DFT results

- Cs₂CuPaSe₄ in Fddd: r2SCAN+rVV10 total spin moment 0.00 μB per formula unit
- ScO in Fm3̄m: r2SCAN+rVV10 total spin moment 0.00 μB per formula unit
- δ-Ni₂Al₃: DFT (r2SCAN) total spin moment 0.00 μB per formula unit
- KLiO in P4/nmm: r2SCAN+rVV10 total spin moment 0.00 μB per formula unit